Within r²SCAN+rVV10, TlI7 (space group P21212) is found to have a density of 5.50 g/cm³ and a cohesive energy of 1.74 eV/atom.